Mn4FeNi5 (space group P4/mmm) | r²SCAN (remark: another spin order may be lower) | net magnetic moment 22.23 μB per formula unit
CaLaMnSbO6 (space group No. 7) | r2SCAN+U | net magnetic moment 0.00 μB per formula unit
Sc2Re (space group No. 6) | r²SCAN (remark: the magnetic order is undecided) | net magnetic moment 0.91 μB per formula unit
Ca8AuB5N10 (space group No. 123) | r²SCAN | net magnetic moment 0.00 μB per formula unit
Lu2Rh9B6 (space group P6/mmm) | r²SCAN | net magnetic moment 0.00 μB per formula unit
ZrCoP (space group No. 62) | r2SCAN+rVV10 | net magnetic moment 0.00 μB per formula unit
Fe2PtNi (space group Pmmm) | GGA-PBEsol | net magnetic moment 6.47 μB per formula unit
HfZr5 (space group No. 47) | r²SCAN | net magnetic moment 0.00 μB per formula unit
Fe7Al (space group No. 139) | r²SCAN | net magnetic moment 17.6 μB per formula unit
CaScSb (space group No. 139) | GGA-PBEsol | net magnetic moment 0.60 μB per formula unit
VWNi2 (space group Cmmm) | r²SCAN | net magnetic moment 0.00 μB per formula unit
CaLa4ON4 (space group Imm2) | HSE | net magnetic moment 0.00 μB per formula unit